Calculated properties

[DFT-HSE06] ZnMg2SeS2 (space group Cmc21), (100) facet, outermost layer ZnSe, subsurface S, from the bulk band edges: surface ionization energy = 7.20 eV
[BEEF-vdW] CuSnBiTe3 (space group P21/m), (110) surface, 7.7 Å film: surface ionization energy = 4.81 eV
[DFT-r2SCAN] AgKS (space group Pnma), (100) facet: surface ionization energy = 4.05 eV
[DFT-r2SCAN] V2Te2O9 (space group Fdd2), (110) facet, outermost layer O, subsurface O, O, Te, VO, TeO, VO3 and 2 O, from the bulk band edges: surface ionization energy = 8.39 eV